First-principles data

Formula	Method	Interface energy E_int [J/m2]
Au2Bi/3C-SiC (110) interface	r2SCAN	1.88
La3In on CdTe(001)	r2SCAN	-2.03
YGe/β-Ga2O3 (-201) interface	r2SCAN	-4.35
In on N-terminated diamond(110)	r2SCAN	5.78